Compound & Space group & Theory & Remark & Result & measured \\
\hline
Ti$_{3}$Co$_{2}$Ga$_{3}$ intermetallic & P$\bar{6}$2m & r²SCAN & - & E_above_hull 42 meV/atom; atomization energy per atom 4.48 eV/atom; electronic density of states at the Fermi level N(E$_{F}$) 0.44 per eV per atom; unenhanced Sommerfeld coefficient γ 8.24 mJ/(mol K²); density 6.87 g/cc & - \\
Nb$_{4}$W$_{3}$Rh intermetallic & Pmmm & r²SCAN & - & E_above_hull 58 meV/atom; atomization energy per atom 7.01 eV/atom; electronic density of states at the Fermi level N(E$_{F}$) 0.63 per eV per atom; unenhanced Sommerfeld coefficient γ 11.92 mJ/(mol K²); density 12.8 g/cc; formation enthalpy with spin-orbit coupling -0.120 eV/atom & - \\
Sr2N & R-3m & r2SCAN+rVV10 & - & E_above_hull 0.0 meV/atom; atomization energy per atom 3.62 eV/atom; electronic density of states at the Fermi level N(E$_{F}$) 0.29 per eV per atom; unenhanced Sommerfeld coefficient γ 2.07 mJ/(mol K²); density 3.57 g/cc & density 3.547 g/cm³ (X-ray) \\
ScHf$_{3}$Mo$_{8}$ intermetallic & R3m & r²SCAN & - & E_above_hull 3 meV/atom; atomization energy per atom 5.80 eV/atom; electronic density of states at the Fermi level N(E$_{F}$) 0.54 per eV per atom; unenhanced Sommerfeld coefficient γ 15.4 mJ/(mol K²); density 10.41 g/cc; formation enthalpy with spin-orbit coupling -0.122 eV/atom & - \\
EuBiO$_{2}$F & P2$_{1}$/m & r²SCAN & - & E_above_hull 95 meV/atom; atomization energy per atom 4.73 eV/atom; electronic density of states at the Fermi level N(E$_{F}$) 0.90 per eV per atom; unenhanced Sommerfeld coefficient γ 10.65 mJ/(mol K²); density 7.38 g/cc; formation enthalpy with spin-orbit coupling -2.462 eV/atom & - \\
Ta2CoIr5 & Amm2 & r²SCAN & - & E_above_hull 11 meV/atom; atomization energy per atom 7.67 eV/atom; electronic density of states at the Fermi level N(E$_{F}$) 0.36 per eV per atom; unenhanced Sommerfeld coefficient γ 6.80 mJ/(mol K²); density 19.81 g/cc; formation enthalpy with spin-orbit coupling -0.637 eV/atom & - \\
Er2Ni2In & Cmmm & r²SCAN & - & E_above_hull 0.0 meV/atom; electronic density of states at the Fermi level N(E$_{F}$) 0.49 per eV per atom; unenhanced Sommerfeld coefficient γ 5.80 mJ/(mol K²); density 9.62 g/cc & - \\
Ba$_{2}$Cu$_{3}$O$_{4}$Cl$_{2}$ & I4/mmm & r²SCAN & - & E_above_hull 2 meV/atom; atomization energy per atom 4.48 eV/atom; electronic density of states at the Fermi level N(E$_{F}$) 0.11 per eV per atom; unenhanced Sommerfeld coefficient γ 2.9 mJ/(mol K²); density 4.66 g/cc & - \\
V$_{2}$NiPt$_{9}$ intermetallic & P4/mmm & r²SCAN & - & E_above_hull 0.0 meV/atom; atomization energy per atom 5.82 eV/atom; electronic density of states at the Fermi level N(E$_{F}$) 0.92 per eV per atom; unenhanced Sommerfeld coefficient γ 25.9 mJ/(mol K²); density 18.16 g/cc; formation enthalpy with spin-orbit coupling -0.383 eV/atom & - \\
BaAlSi (barium aluminum silicide) & Pnma & r²SCAN & - & E_above_hull 33 meV/atom; atomization energy per atom 3.87 eV/atom; electronic density of states at the Fermi level N(E$_{F}$) 0.26 per eV per atom; unenhanced Sommerfeld coefficient γ 1.86 mJ/(mol K²); density 3.85 g/cc & - \\
MnFe$_{2}$CuN (manganese iron copper nitride) & P4/mmm & r²SCAN & - & E_above_hull 124 meV/atom; atomization energy per atom 4.36 eV/atom; electronic density of states at the Fermi level N(E$_{F}$) 0.38 per eV per atom; unenhanced Sommerfeld coefficient γ 4.45 mJ/(mol K²); density 7.20 g/cc & - \\
KNa2Hg4 & I4/mmm & r²SCAN & - & E_above_hull 0.0 meV/atom; atomization energy per atom 0.98 eV/atom; electronic density of states at the Fermi level N(E$_{F}$) 0.37 per eV per atom; unenhanced Sommerfeld coefficient γ 6.02 mJ/(mol K²); density 7.53 g/cc; formation enthalpy with spin-orbit coupling -0.300 eV/atom & - \\
La$_{2}$ZrIrAs$_{2}$O$_{2}$ & P$\bar{4}$m2 & r²SCAN & - & E_above_hull 108 meV/atom; atomization energy per atom 6.26 eV/atom; electronic density of states at the Fermi level N(E$_{F}$) 0.19 per eV per atom; unenhanced Sommerfeld coefficient γ 3.52 mJ/(mol K²); density 7.89 g/cc; formation enthalpy with spin-orbit coupling -2.251 eV/atom & - \\
YCo$_{2}$RhB (yttrium cobalt rhodium boride) & P4/mmm & r²SCAN & - & E_above_hull 123 meV/atom; atomization energy per atom 5.43 eV/atom; electronic density of states at the Fermi level N(E$_{F}$) 0.46 per eV per atom; unenhanced Sommerfeld coefficient γ 5.40 mJ/(mol K²); density 7.97 g/cc & - \\
La$_{3}$Pt$_{7}$Cu$_{2}$ intermetallic & R$\bar{3}$m & r²SCAN & - & E_above_hull 13 meV/atom; atomization energy per atom 5.90 eV/atom; electronic density of states at the Fermi level N(E$_{F}$) 0.54 per eV per atom; unenhanced Sommerfeld coefficient γ 15.1 mJ/(mol K²); density 14.15 g/cc; formation enthalpy with spin-orbit coupling -0.931 eV/atom & - \\
Ba2AgO2F2 & I4/mmm & r²SCAN & - & E_above_hull 10 meV/atom; atomization energy per atom 4.76 eV/atom; electronic density of states at the Fermi level N(E$_{F}$) 0.08 per eV per atom; unenhanced Sommerfeld coefficient γ 1.40 mJ/(mol K²); density 5.97 g/cc & - \\
Hf3Ru4Ga & Pmmm & r²SCAN & - & E_above_hull 11 meV/atom; atomization energy per atom 6.65 eV/atom; electronic density of states at the Fermi level N(E$_{F}$) 0.30 per eV per atom; unenhanced Sommerfeld coefficient γ 5.60 mJ/(mol K²); density 13.09 g/cc; formation enthalpy with spin-orbit coupling -0.769 eV/atom & - \\
Au$_{5}$Zn$_{7}$ intermetallic & C2/m & r²SCAN & - & E_above_hull 43 meV/atom; atomization energy per atom 2.46 eV/atom; electronic density of states at the Fermi level N(E$_{F}$) 0.25 per eV per atom; unenhanced Sommerfeld coefficient γ 7.2 mJ/(mol K²); density 12.07 g/cc; formation enthalpy with spin-orbit coupling -0.183 eV/atom & - \\
Ce$_{2}$EuS$_{2}$F$_{4}$ & I4/mmm & r²SCAN & - & E_above_hull 17 meV/atom; atomization energy per atom 5.78 eV/atom; electronic density of states at the Fermi level N(E$_{F}$) 0.82 per eV per atom; unenhanced Sommerfeld coefficient γ 17.37 mJ/(mol K²); density 5.97 g/cc & - \\
Ba2MgPt4Ge3 & P-4m2 & r²SCAN & - & E_above_hull 97 meV/atom; atomization energy per atom 4.83 eV/atom; electronic density of states at the Fermi level N(E$_{F}$) 0.59 per eV per atom; unenhanced Sommerfeld coefficient γ 14.0 mJ/(mol K²); density 10.18 g/cc; formation enthalpy with spin-orbit coupling -0.790 eV/atom & - \\
NdTl intermetallic & Pm$\bar{3}$m & r²SCAN & 4f levels left out & E_above_hull 0.0 meV/atom; electronic density of states at the Fermi level N(E$_{F}$) 0.61 per eV per atom; unenhanced Sommerfeld coefficient γ 2.86 mJ/(mol K²); density 9.86 g/cc; formation enthalpy with spin-orbit coupling -0.550 eV/atom & - \\
Zr$_{6}$OS & R$\bar{3}$ & r²SCAN & - & E_above_hull 56 meV/atom; atomization energy per atom 6.17 eV/atom; electronic density of states at the Fermi level N(E$_{F}$) 0.45 per eV per atom; unenhanced Sommerfeld coefficient γ 8.56 mJ/(mol K²); density 6.22 g/cc & - \\
Y3Ni2Ga7 & Cmmm & r²SCAN & - & E_above_hull 25 meV/atom; atomization energy per atom 4.13 eV/atom; electronic density of states at the Fermi level N(E$_{F}$) 0.44 per eV per atom; unenhanced Sommerfeld coefficient γ 12.4 mJ/(mol K²); density 6.61 g/cc & - \\
Ca$_{3}$Mg$_{2}$Cu intermetallic & Cmcm & r²SCAN & - & E_above_hull 119 meV/atom; atomization energy per atom 2.25 eV/atom; electronic density of states at the Fermi level N(E$_{F}$) 0.67 per eV per atom; unenhanced Sommerfeld coefficient γ 9.42 mJ/(mol K²); density 2.24 g/cc & - \\
Mn2GaSe4 & Fd-3m & r²SCAN & - & E_above_hull 35 meV/atom; atomization energy per atom 3.54 eV/atom; electronic density of states at the Fermi level N(E$_{F}$) 0.29 per eV per atom; unenhanced Sommerfeld coefficient γ 4.83 mJ/(mol K²); density 5.29 g/cc & - \\
Li$_{3}$MnPtO$_{6}$ (lithium manganese platinum oxide) & C2 & r²SCAN & - & E_above_hull 83 meV/atom; atomization energy per atom 4.44 eV/atom; electronic density of states at the Fermi level N(E$_{F}$) 0.14 per eV per atom; unenhanced Sommerfeld coefficient γ 3.7 mJ/(mol K²); density 5.77 g/cc; formation enthalpy with spin-orbit coupling -1.659 eV/atom & - \\
Sr$_{2}$Pd$_{4}$Zn$_{3}$Ga intermetallic & P$\bar{4}$m2 & r²SCAN & - & E_above_hull 26 meV/atom; atomization energy per atom 3.35 eV/atom; electronic density of states at the Fermi level N(E$_{F}$) 0.41 per eV per atom; unenhanced Sommerfeld coefficient γ 9.7 mJ/(mol K²); density 7.32 g/cc & - \\
Sc2CoInC & P4/mmm & r²SCAN & - & E_above_hull 83 meV/atom; atomization energy per atom 5.03 eV/atom; electronic density of states at the Fermi level N(E$_{F}$) 0.48 per eV per atom; unenhanced Sommerfeld coefficient γ 5.70 mJ/(mol K²); density 5.67 g/cc & - \\
MnFeZn$_{6}$ intermetallic & P4/mmm & r²SCAN & - & E_above_hull 4 meV/atom; atomization energy per atom 2.15 eV/atom; electronic density of states at the Fermi level N(E$_{F}$) 0.35 per eV per atom; unenhanced Sommerfeld coefficient γ 6.64 mJ/(mol K²); density 7.77 g/cc & - \\
ordered Zr$_{2}$In$_{0.5}$Al$_{0.5}$C & P$\bar{6}$m2 & r²SCAN & - & E_above_hull 36 meV/atom; atomization energy per atom 6.28 eV/atom; electronic density of states at the Fermi level N(E$_{F}$) 0.28 per eV per atom; unenhanced Sommerfeld coefficient γ 2.60 mJ/(mol K²); density 6.16 g/cc & - \\
BaNiScS3 & Cmcm & r²SCAN & - & E_above_hull 25 meV/atom; atomization energy per atom 5.10 eV/atom; electronic density of states at the Fermi level N(E$_{F}$) 0.22 per eV per atom; unenhanced Sommerfeld coefficient γ 3.18 mJ/(mol K²); density 4.42 g/cc & - \\
Au$_{3}$GaBi$_{2}$ intermetallic & Imm2 & r²SCAN & - & E_above_hull 68 meV/atom; atomization energy per atom 2.96 eV/atom; electronic density of states at the Fermi level N(E$_{F}$) 0.38 per eV per atom; unenhanced Sommerfeld coefficient γ 5.46 mJ/(mol K²); density 13.36 g/cc; formation enthalpy with spin-orbit coupling 0.015 eV/atom & - \\